MgHf2O5 (space group Cmcm, No. 63); DFT-PBEsol; cell volume V 418.1 Å³; number of atoms in the cell 32; volume per atom 13.06 Å³
In2AlGaSSe3 (space group P3m1, No. 156); r²SCAN+D3(BJ); conventional cell volume 208.8 Å³; number of formula units Z 1